PBEsol+DMFT run on Ti₂Mo₅ in R3̄m, (0001) surface, 12.7 Å film finished: electronic heat capacity coefficient γ = 20.937 mJ/(mol K²)
PBEsol+DMFT run on TiNi4P2 in P42/mnm, (001) surface, 3.5 Å film finished: electronic heat capacity coefficient γ = 29.484 mJ/(mol K²)
PBEsol+DMFT run on Ta₂CrFe in Pm3̄m finished: electronic heat capacity coefficient γ = 9.788 mJ/(mol K²)
PBEsol+DMFT run on Mn₂AlB₂ MAB phase in Cmmm, +1.2% biaxial strain in the (001) plane finished: electronic heat capacity coefficient γ = 19.420 mJ/(mol K²)
PBEsol+DMFT run on Hf2NbAlC4 in Pmmm finished: electronic heat capacity coefficient γ = 2.624 mJ/(mol K²)
PBEsol+DMFT run on Ti₃Sn in Pm3̄n finished: electronic heat capacity coefficient γ = 20.400 mJ/(mol K²)
PBEsol+DMFT run on gamma′-TiCo₃, -1.5% uniaxial strain along [111] finished: electronic heat capacity coefficient γ = 21.096 mJ/(mol K²)
PBEsol+DMFT run on Co₃Tl₂O₈ in C2/m finished: electronic heat capacity coefficient γ = 43.67 mJ/(mol K²)
PBEsol+DMFT run on WNb in P2₁/m finished: electronic heat capacity coefficient γ = 3.110 mJ/(mol K²)
PBEsol+DMFT run on SmCoSb₂ in P4/nmm, (100) surface, 8.6 Å film finished: electronic heat capacity coefficient γ = 16.544 mJ/(mol K²)
PBEsol+DMFT run on CaRhCoP₂ in I4̄m2, (100) surface, 3.9 Å film finished: electronic heat capacity coefficient γ = 11.720 mJ/(mol K²)
PBEsol+DMFT run on ZrCoNiZn in I4̄m2 finished: electronic heat capacity coefficient γ = 12.128 mJ/(mol K²)